Cu2Ni2FeGd (space group #65)
functional: r2SCAN
heat of formation: -0.15 eV/atom

ordered In0.25Al0.75Te (space group #186)
functional: r2SCAN
remark: signs depend on the cell's orientation
nonlinear optical coefficient d33: 12.0 pm/V
nonlinear optical coefficient d31: -0.20 pm/V

ordered Mg0.25Zn0.75Se (space group #121), promethium replacing zinc (Pm_Zn), 4d position, fractional coordinates 0, 0.5, 0.25
functional: r²SCAN with HSE06 band edges
remark: 4f levels left out
donor level (1+/0) above Ev: 2.65 eV
donor level (1+/0) below Ec: 0.03 eV

ZrSeS (space group P3m1)
functional: HSE06 + spin-orbit coupling
undoped thermopower at 900 K with ∇T along a: -82 μV/K
Seebeck tensor component Scc at 600 K without doping: 566 μV/K
Seebeck tensor component Scc at 900 K without doping: 515 μV/K

SrAsF7 (space group #2), CB electrons
functional: r²SCAN + spin-orbit coupling
S (600 K, doping 1e+18 cm⁻³): -584 μV/K
S (600 K, doping 1e+19 cm⁻³): -387 μV/K
S (600 K, doping 1e+20 cm⁻³): -198 μV/K
S (600 K, doping 1e+21 cm⁻³): -59 μV/K

UMg3N4 (space group #139)
functional: r2SCAN
elastic shear modulus: 106 GPa
modulus of elasticity in tension: 261 GPa

ordered Cs1.5Na1.5As (space group #166)
functional: r2SCAN
electron band mass: 0.18 m_0

Al3Ca7N2 (space group #65)
functional: r2SCAN
worst-axis ρ0λ: 37.9 ×10⁻¹⁶ Ω m²

TaNbNi2Si2 (space group Pmn21)
functional: r2SCAN
atomic volume: 13.3 A^3/atom

a-La0.55Si0.23Al0.22O0.82N0.53
functional: r²SCAN+rVV10
remark: a learned potential made the glass
gravimetric density: 5.172 g cm⁻³
modulus of elasticity in tension: 100.164 GPa
mean coordination of the cations: 5.453
mean bond length ⟨d⟩: 2.279 Å
ΔEf: -2.663 eV/atom

Sn in place of Al or Ga at the interface of AlAs on GaAs(001), 1.56×10¹⁴ per cm²
functional: r2SCAN
ΔE (substituting for Ga in bulk GaAs, relative to the main interface site): 0.04 eV
relative energy when substituting for Ga in the 8th GaAs atomic layer (main interface site = 0): 0.05 eV
relative energy for Ga-site substitution in the fourth GaAs atomic layer (main interface site = 0): 0.08 eV
dopant energy on the Ga lattice site in the second GaAs atomic layer from the interface, relative to the primary interface site: 0.04 eV
energy on the Al site in the first atomic layer of AlAs relative to the main interface site: 0.00 eV
ΔE (substituting for Al in bulk AlAs, relative to the main interface site): -0.02 eV

GaLiCs2F6 (space group #164)
functional: r2SCAN
electron band mass: 0.52 m_0

rhombohedral perovskite AlLaO3, applied [0001]–[11-20] shear of +4.5%
functional: SCAN
absorption edge at α = 10 μm⁻¹: 5.481 eV
reflectance at 589 nm: 12.71 %
refractive index at 589 nm: 2.108
imaginary refractive index (589 nm): 0.000
refractive index at 193 nm: 2.602
imaginary refractive index (193 nm): 0.893
lab value: unstrained AlLaO3 (R-3c): refractive index = 2 (single crystal, at 611 nm)

Mg2C (space group #225), CB electrons
functional: r²SCAN + spin-orbit coupling
remark: The undoped crystal's own electrons and holes change the coefficient by 10 μV/K or more up to 10¹⁸ per cm³ at 900 K, and the second set's often at heavier doping and lower temperature too. Those values hang on the gap, and on giving electrons and holes the same relaxation time. r2SCAN usually makes a gap too narrow. HSE06 gives these bands a gap of 1.39 eV
S (900 K, doping 1e+18 cm⁻³): -542 μV/K
S (900 K, doping 1e+19 cm⁻³): -374 μV/K
S (900 K, doping 1e+20 cm⁻³): -187 μV/K

TaZn2N3 (space group #36), interstitial hydrogen atom (H_i), growth conditions giving the lowest defect formation energy
functional: r²SCAN with HSE06 band edges
formation energy in the +1 charge state with the Fermi level at the valence band maximum: -0.75 eV
formation energy in the -1 charge state with the Fermi level at the valence band maximum: 4.65 eV

cubic SrS(100) on a tetragonal AgAlSe2(101) substrate
functional: r²SCAN+rVV10
ideal work of separation (W_sep): 0.508 J m⁻²
minimum atom–atom distance between film and substrate: 2.28 Å
interface dipole: -1.18 eV

PdY4S3 (space group #65)
functional: r2SCAN
perceptual lightness L*: 68
CIELAB a*: 1
CIE b*: 4
C*: 4

C8H11BO4 (space group #2)
functional: r²SCAN+rVV10
energy above the hull (EAH): 208 meV per atom
cohesion energy: 4.86 eV/atom
volumetric mass density: 1.47 g cm⁻³

HfInAgTe3 (space group #63)
functional: r²SCAN+rVV10 shifted to the HSE06 gap
long-wavelength refractive index: 4.26
electronic dielectric constant: 18.1
refractive index at 589 nm: 4.42
optical birefringence (λ → ∞): 0.477
birefringence at 589 nm: 0.764
absorption threshold for vertical transitions at α = 1 μm⁻¹: 0.57 eV

BeCd3N2O (space group #123)
functional: SevenNet-0 (machine-learned potential)
heat of formation: -0.23 eV/atom

tetragonal Na3SbS4
functional: PBE+D3
heat of formation: -0.84 eV/atom

BeCdTe2 (space group #31), free holes
functional: HSE06 + spin-orbit coupling
S (900 K, doping 1e+18 cm⁻³): 592 μV/K
S (900 K, doping 1e+19 cm⁻³): 395 μV/K
S (900 K, doping 1e+20 cm⁻³): 212 μV/K
S (900 K, doping 1e+21 cm⁻³): 69 μV/K

Zn3Ag6La2 (space group #189)
functional: r2SCAN
ε2^inter(3 eV): 7.7
ε2^inter(5 eV): 6.4

Sc5La3O12 (space group #230)
functional: r2SCAN
elastic shear modulus: 62.6 GPa
modulus of elasticity in tension: 163 GPa
negative ratio of transverse to axial strain: 0.30
volumetric mass density: 4.86 g cm⁻³
K: 135 GPa
elastic anisotropy (universal index): 0.07

NpAg2BaBr8 (space group #2)
functional: r²SCAN+rVV10
energy above the hull (EAH): 53 meV per atom
cohesion energy: 3.52 eV/atom
volumetric mass density: 5.24 g cm⁻³
formation energy with SOC: -1.405 eV/atom

ordered Hf0.5Ti0.5S3 (space group #6), temperature: 300
functional: Boltzmann equation in r²SCAN+rVV10
average lattice thermal conductivity at 300 K from the Boltzmann transport equation with r2SCAN: 7.60 W/m-K
κ_lat along the lowest-conductivity axis (T = 300 K, r2SCAN+rVV10): 1.32 W/m-K
max-to-min anisotropy ratio of the phonon thermal conductivity at 300 K from r²SCAN BTE calculations: 10.49
average frequency-normalised phonon broadening at 300 K from r2SCAN including dispersion interactions: 2.5 %
off-diagonal share of the lattice thermal conductivity at 300 K from r2SCAN Boltzmann transport: 2.19 %

YSc4Sb5 (space group Immm)
functional: r²SCAN+rVV10
electronic density of states N(EF) with SO coupling: 0.14 per eV per atom

NH4BAsO4F (space group #9)
functional: r²SCAN+rVV10
EFG tensor eigenvalue Vzz for N: 0.49 ×10²¹ V/m²
asymmetry parameter η of the N EFG tensor: 0.96
unsigned quadrupole coupling constant (QCC) of N: 0.242 MHz
highest ν_NQR(N): 0.240 MHz
EFG tensor eigenvalue Vzz for B: 0.076 ×10²¹ V/m²
asymmetry parameter η of the B EFG tensor: 0.97

ZnMg2O3 (space group #40), (010) surface plane, 7.9 Å thick film
functional: HSE06
surface ionization potential (IP): 6.71 eV

a-Al25Hf12.5O62.5, interstitial carbon atom (C_i)
functional: HSE06
remark: this method missed its lab check; a learned potential made the glass; only 2 of 6 sites gave a value
site-to-site standard deviation of the vertical transition level (0 → -1) relative to the valence band maximum: 0.38 eV

LiBiC2O6 (space group #148)
functional: r2SCAN
energy above the hull (EAH): 0.0 meV per atom
cohesion energy: 5.22 eV/atom
volumetric mass density: 5.09 g cm⁻³
formation energy with SOC: -1.555 eV/atom

Nb5Sr4O15 (space group #12)
functional: r²SCAN+DMFT at 600 K, paramagnetic
ratio of the DMFT effective mass to the band mass: 1.17
Sommerfeld coefficient γ per formula unit from DMFT: 15.4 mJ/(mol K²)
maximum instantaneous local moment along a single axis (DMFT): 1.42 μB
largest dynamically screened local magnetic moment along a single axis in the paramagnetic phase (DMFT): 0.10 μB
DMFT bandgap Eg in the PM phase: 0.0 eV